Simulation summary

According to LDA, orthorhombic LiFeF4 [Cmmm] has a magnetic moment of 0.00 μB per atom.
At the r²SCAN+rVV10 level, a MgCu2(111) [Fd-3m]/Ba3V2O8(0001) [R-3m] junction shows a shortest distance across of 2.02 Å and an interface dipole of 2.77 eV.
At the r²SCAN+rVV10 level, orthorhombic ZrS3 [Cmcm] (remark: elastically unstable) shows an elastic constant (C11) of 109 GPa, an elastic constant (C12) of 8.3 GPa, an elastic constant (C13) of 22.4 GPa, an elastic constant (C22) of 48.1 GPa, an elastic constant (C23) of 16.7 GPa and an elastic constant (C33) of 155 GPa.
At the r²SCAN level, orthorhombic LaAgSn [Pnma] shows a colour CIELAB (L*) of 76, a colour CIELAB (a*) of -1, a colour CIELAB (b*) of 1 and a colour CIELAB (C*) of 1.
At the r²SCAN level, zircon-type PrVO4 shows a hole mass (in the ab plane) of 3.4 m_e and a hole mass (along c) of 7.1 m_e.
At the r²SCAN level, tetragonal NbAgAu [P4/nmm] shows a density of 12.6 g/cm³.
Experimentally, unstrained Zn2SiO4 (R-3) has a refractive index of 1.72. According to PBEsol, Zn2SiO4-III [Pnma] (+0.5% biaxial strain in the (010) plane) has a lowest optical phonon at the zone centre (negative if imaginary) of 66.06 cm⁻¹, a mean electronic relative permittivity of 3.232 and a long-wavelength refractive index (mean over directions) of 1.798.
According to HSE06, N_{S} in monoclinic ordered Hg0.5Zn0.5S [Cm] (position 2a, x/a = 0.93, y/b = 0, z/c = 0.32) has a transition level above valence band (+3/+2) of 0.17 eV and a transition level below conduction band (+3/+2) of 1.35 eV.
According to r²SCAN+rVV10 with HSE06 band edges, the CsF(100) [Fm-3m]/ZnS(110) [F-43m] interface has a valence offset (film less substrate) of -1.62 eV and a conduction offset (film less substrate) of 2.32 eV.
At the r²SCAN level, tetragonal NbCo4Ti5 [P4/mmm] shows a density of states within about 0.2 eV of the Fermi level of 0.686 states/eV per atom, a spin polarisation near the Fermi level of 39.11 % and a largest spin moment on one atom of 1.317 μB.
At the r²SCAN level, monoclinic Sr3CuIrO6 [C2/c] shows a bulk modulus of 111 GPa.
At the r²SCAN + spin-orbit coupling level, monoclinic CsMoO2(NO3)3 [C2] shows a valence spin splitting of 2 meV and a conduction spin splitting of 0.00 meV.